The 119Sn Mössbauer effect in orthorhombic intermetallic CaSn [No. 63] was studied in r²SCAN, where its tin isomer shift referenced to SnO2 or CaSnO3 equals 2.00 mm/s, its Sn quadrupole splitting equals 1.51 mm/s, its V_zz at the Sn nucleus equals -17.2 ×10²¹ V/m² and its EFG asymmetry (Sn) equals 0.59.